First-principles data

- K2TiS3 [C2/c, No. 15]: r2SCAN E_f -1.6 eV/atom
- Dy2O3 [Ia-3], interstitial Al, in the growth that favours it most: r²SCAN with HSE06 band edges (remark: further charges may be stable) formation energy (EF = Eg/2) -0.52 eV
- La3NiGa3Ge2 [P-62m, No. 189]: r2SCAN plasma frequency 2.89 eV, √⟨v_F²⟩ 3.80 ×10⁵ m/s, λ × ρ0 23.7 ×10⁻¹⁶ Ω m², minimum plasma frequency 2.85 eV, plasma frequency along the direction where it is highest 2.97 eV, product of resistivity and electron mean free path along the most favourable axis 20.9 ×10⁻¹⁶ Ω m²
- TiPdZnAl [F-43m, No. 216]: r2SCAN density of states at the Fermi level 0.45 per eV per atom